First-principles data

beta-barium metaphosphate (BaP2O6) by r²SCAN -> S_vib at 50 K 17.1 J/(mol K), S_vib at 100 K 53.1 J/(mol K), S_vib at 200 K 117.0 J/(mol K), S_vib at 298 K 169.2 J/(mol K), S_vib at 600 K 288.0 J/(mol K), S_vib at 1000 K 391.5 J/(mol K)
AlCuFeO₄ in P4₁22 by r²SCAN+U -> S_vib at 50 K 7.0 J/(mol K), S_vib at 100 K 25.2 J/(mol K), S_vib at 200 K 72.8 J/(mol K), S_vib at 298 K 119.0 J/(mol K), S_vib at 600 K 222.6 J/(mol K), S_vib at 1000 K 307.3 J/(mol K)
Pt₂S₆Sn in C2/m by r²SCAN+rVV10 -> S_vib at 50 K 19.8 J/(mol K), S_vib at 100 K 63.9 J/(mol K), S_vib at 200 K 158.4 J/(mol K), S_vib at 298 K 233.1 J/(mol K), S_vib at 600 K 378.9 J/(mol K), S_vib at 1000 K 491.4 J/(mol K)
BaGdO₂ in R3̄m by r²SCAN -> S_vib at 50 K 11.2 J/(mol K), S_vib at 100 K 36.8 J/(mol K), S_vib at 200 K 82.8 J/(mol K), S_vib at 298 K 116.8 J/(mol K), S_vib at 600 K 182.4 J/(mol K), S_vib at 1000 K 232.8 J/(mol K)
SnIrS in P21/c by r²SCAN -> S_vib at 50 K 8.4 J/(mol K), S_vib at 100 K 28.8 J/(mol K), S_vib at 200 K 66.0 J/(mol K), S_vib at 298 K 92.4 J/(mol K), S_vib at 600 K 142.5 J/(mol K), S_vib at 1000 K 180.3 J/(mol K)
MgWO4 in C2/c by r²SCAN+rVV10 -> S_vib at 50 K 7.2 J/(mol K), S_vib at 100 K 26.4 J/(mol K), S_vib at 200 K 69.6 J/(mol K), S_vib at 298 K 107.4 J/(mol K), S_vib at 600 K 193.8 J/(mol K), S_vib at 1000 K 265.2 J/(mol K) [expt.: MgWO4 (P2/c): standard entropy 100.9 J/(mol K) (298 K)]
Ni2GeSi in Pmc21 by r²SCAN -> S_vib at 50 K 5.6 J/(mol K), S_vib at 100 K 26.4 J/(mol K), S_vib at 200 K 72.0 J/(mol K), S_vib at 298 K 106.0 J/(mol K), S_vib at 600 K 172.0 J/(mol K), S_vib at 1000 K 222.4 J/(mol K)
Zn(NO₃)₂·2H₂O in P2₁/c by r²SCAN+rVV10 -> S_vib at 50 K 20 J/(mol K), S_vib at 100 K 69 J/(mol K), S_vib at 200 K 162 J/(mol K), S_vib at 298 K 237 J/(mol K), S_vib at 600 K 408 J/(mol K), S_vib at 1000 K 561 J/(mol K)
BaB2Se4 in Cc by r²SCAN+rVV10 -> S_vib at 50 K 38.5 J/(mol K), S_vib at 100 K 91.0 J/(mol K), S_vib at 200 K 168.7 J/(mol K), S_vib at 298 K 223.3 J/(mol K), S_vib at 600 K 333.2 J/(mol K), S_vib at 1000 K 418.6 J/(mol K)
Ba(ClO₃)₂·H₂O in C2/c by r²SCAN -> S_vib at 50 K 32 J/(mol K), S_vib at 100 K 94 J/(mol K), S_vib at 200 K 191 J/(mol K), S_vib at 298 K 264 J/(mol K), S_vib at 600 K 424 J/(mol K), S_vib at 1000 K 557 J/(mol K)
RuSiTm in Pnma by r²SCAN -> S_vib at 50 K 9.3 J/(mol K), S_vib at 100 K 31.5 J/(mol K), S_vib at 200 K 69.3 J/(mol K), S_vib at 298 K 95.7 J/(mol K), S_vib at 600 K 145.8 J/(mol K), S_vib at 1000 K 183.6 J/(mol K)
AlCsF₆Pd in Pnma by r²SCAN -> S_vib at 50 K 35.1 J/(mol K), S_vib at 100 K 86.4 J/(mol K), S_vib at 200 K 175.5 J/(mol K), S_vib at 298 K 244.8 J/(mol K), S_vib at 600 K 386.1 J/(mol K), S_vib at 1000 K 496.8 J/(mol K)
AlInO₆W in P3̄1c by r²SCAN -> S_vib at 50 K 8.1 J/(mol K), S_vib at 100 K 33.3 J/(mol K), S_vib at 200 K 92.7 J/(mol K), S_vib at 298 K 148.5 J/(mol K), S_vib at 600 K 278.1 J/(mol K), S_vib at 1000 K 386.1 J/(mol K)
Br₃Cl₄CsW₃ in P3̄1c by r²SCAN+U+rVV10 -> S_vib at 50 K 80 J/(mol K), S_vib at 100 K 175 J/(mol K), S_vib at 200 K 321 J/(mol K), S_vib at 298 K 421 J/(mol K), S_vib at 600 K 607 J/(mol K), S_vib at 1000 K 746 J/(mol K)
LiIO4 in P21/c by r²SCAN -> S_vib at 50 K 16.8 J/(mol K), S_vib at 100 K 45.0 J/(mol K), S_vib at 200 K 97.8 J/(mol K), S_vib at 298 K 139.2 J/(mol K), S_vib at 600 K 227.4 J/(mol K), S_vib at 1000 K 299.4 J/(mol K)
Ag2HgSiTe4 in I-42m by r²SCAN+rVV10 -> S_vib at 50 K 92.0 J/(mol K), S_vib at 100 K 181.6 J/(mol K), S_vib at 200 K 299.2 J/(mol K), S_vib at 298 K 374.4 J/(mol K), S_vib at 600 K 511.2 J/(mol K), S_vib at 1000 K 612.0 J/(mol K)